{"compound": "filled skutterudite BaRu4Sb12", "method": "a learned potential, quasi-harmonic to first order, on a structure that the potential relaxed and DFT didn't", "axial thermal expansivity (1/c)(dc/dT) at 300 K from an ML potential [ppm/K]": 8.6}
{"compound": "tetragonal zinc telluride (ZnTe)", "space_group": "No. 119", "system": "ε_biaxial = +1.6%, strain plane (001)", "method": "DFT (PBEsol)", "unit-cell edge length a [angstrom]": 4.360, "cell length c [angstrom]": 5.926}
{"compound": "ceria (CeO2)", "space_group": "Fm-3m", "system": "+2% uniaxial strain along [111], other dimensions held", "method": "DFT (PBEsol)", "nearest-neighbor distance averaged over all atoms [angstrom]": 2.343, "distance from cerium to the closest atom in its first coordination shell [angstrom]": 2.343, "longest center-to-vertex distance in the Ce coordination polyhedron [angstrom]": 2.382}
{"compound": "tetragonal SrCaSi2P4", "space_group": "No. 82", "method": "r²SCAN+rVV10", "average volume per atom [Å³/atom]": 22}